formula  symmetry  system  method  result  observed
Cs2Ta2Se3S3  P3m1  1 + 1 superlattice  PBEsol  highest phonon frequency at q = 0 for the cell used in the calculation 402.9 cm-1  -
SrPbZrTiO$_6$  Pmm2  -  MACE-MPA-0+D3(BJ) (machine-learned potential)  highest phonon frequency at q = 0 for the cell used in the calculation 759.6 cm-1  -
Ba  Im-3m  -  PBEsol  highest phonon frequency at q = 0 for the cell used in the calculation 74.70 cm-1; Voigt-Reuss-Hill Poisson ratio ν$_{VRH}$ 0.222; polycrystalline longitudinal sound velocity 2.122 km s⁻¹; transverse elastic wave velocity in the polycrystal 1.269 km s⁻¹; θ$_D$ from the mean sound velocity 107.9 K  Poisson's ratio = 0.28 (bcc), longitudinal speed of sound = 2080 m/s (bcc, 293 K), transverse speed of sound = 1160 m/s (295 K), Debye temperature = 110 K (low temperature)
Al3BP4  P-43m  -  r2SCAN  highest phonon frequency at q = 0 for the cell used in the calculation 572.0 cm-1; energy of mixing ΔE$_{mix}$ (reference states: AlP and BP, both in space group F-43m) 172.7 meV atom⁻¹  -
BaSrTiVO$_6$  Pmmm  -  PET-OMat-S (machine-learned potential)  highest phonon frequency at q = 0 for the cell used in the calculation 671.4 cm-1  -
Ag$_3$Pb  Pm-3m  -  LAK  highest phonon frequency at q = 0 for the cell used in the calculation 105.0 cm-1  -
Pb3SiO8  Immm  -  PBEsol  highest phonon frequency at q = 0 for the cell used in the calculation 692.6 cm-1  -